Simulation summary

crystal & space group & functional & remark & result \\
\hline
O6Si2Sn & C2 & rSCAN & - & volume of the unit cell (Z = 2) 251.5 Å³; volume per atom 13.97 Å³ \\
Al3As2BP2 & Cmm2 & HSE06 & - & unit cell volume 306.2 Å³; number of atoms in the cell 16 \\
ordered Zr0.5Ti0.5O2 & P21 & r2SCAN & - & volume of the unit cell 124.5 Å³; number of atoms in the cell 12 \\
Nb2P3 & Cmcm & PBEsol & - & cell volume V 313.2 Å³; number of atoms in the cell 20 \\
CuGaHf4 & I422 & MACE-MPA-0 (machine-learned potential) & - & cell volume 230.3 Å³; number of formula units Z 2; volume per atom 19.19 Å³ \\
GeHf2PtScSi & Cmcm & r2SCAN & - & unit-cell volume (Z = 4) 444.0 Å³ \\
As4GeSnZn2 & I-4 & PBEsol+D3 & - & volume of the unit cell 369.5 Å³; number of formula units Z 2 \\
C2CaRu2 & Fddd & r2SCAN & - & volume of the conventional unit cell 537.6 Å³; number of formula units Z 8 \\
orthorhombic Ag8S6Si & - & r²SCAN+D4 & it relaxed far from the starting structure & unit-cell volume 1165 Å³; number of atoms in the cell 60; volume per atom 19.41 Å³ \\
CoSi2TaTi & I-4m2 & r2SCAN & doubtful & unit-cell volume 152.0 Å³; number of formula units Z 2; volume per atom 15.20 Å³ \\
C2VW & P63/mmc & PBE & - & cell volume V (Z = 2) 77.84 Å³ \\
KTbSiS4 & P21 & r²SCAN+rVV10 & - & volume of the unit cell (14 atoms) 338.4 Å³; volume per atom 24.17 Å³ \\
CuAu-I-type AsGa2Sb & - & HSE06 & - & unit-cell volume 103.4 Å³; number of formula units Z 1; volume per atom 25.86 Å³ \\
ordered ZnTe0.25Se0.75 & P-43m & PBEsol & - & volume of the conventional unit cell (8 atoms) 190.1 Å³ \\
AcCsTe2 & P63/mmc & r²SCAN+D4+SOC & - & cell volume V 367.6 Å³; number of atoms in the cell 8 \\
Ba3Ga2 & C2/c & PBEsol & - & unit cell volume (Z = 4) 694.4 Å³ \\